First-principles data

tetragonal CuTi2Sb3 (space group P-4m2) | r2SCAN+SOC | volume of the conventional unit cell (Z = 1) 118.6 Å³
tetragonal TlCuSe (space group P4/nmm) | r2SCAN+rVV10 | volume of the conventional unit cell 134.4 Å³ | number of formula units Z 2 | volume per atom 22.40 Å³
orthorhombic BiSbSe3 (space group Pnma) | r2SCAN+D4 | volume of the conventional unit cell (Z = 4) 566.0 Å³
Ti2S (space group Pnma) | DFT (r2SCAN) | volume of the conventional unit cell 171.6 Å³ | number of formula units Z 4
rhombohedral KNbO3 (space group R3m) | DFT (PBE) | volume of the conventional unit cell (hexagonal axes) 201.4 Å³ | number of atoms in the cell 15
orthorhombic rhodium vanadate (space group Cmcm) | DFT (r2SCAN) | volume of the conventional unit cell 288.2 Å³ | number of formula units Z 4 | volume per atom 12.01 Å³
Cs3Al2F9 (space group P-6m2) | DFT (r2SCAN) | volume of the conventional unit cell (14 atoms) 506.4 Å³ | volume per atom 36.17 Å³
Ag7Sn (space group Fm-3m) | GFN1-xTB (tight binding) | volume of the conventional unit cell (32 atoms) 583.5 Å³
WMn4Al (space group F-43m) | DFT (PBEsol) | volume of the conventional unit cell (Z = 4) 284.0 Å³
hexagonal SrMg6Zn4 (space group P-6m2) | DFT (PBEsol) | volume of the conventional unit cell 229.3 Å³ | number of formula units Z 1
Nb4W5Mo (space group P4/mmm) | PET-OMat-S (machine-learned potential) | volume of the conventional unit cell 168.8 Å³ | number of atoms in the cell 10 | volume per atom 16.88 Å³
orthorhombic IrSbTe (space group Pmn21) | MACE-MPA-0 (machine-learned potential) | volume of the conventional unit cell 140.8 Å³ | number of atoms in the cell 6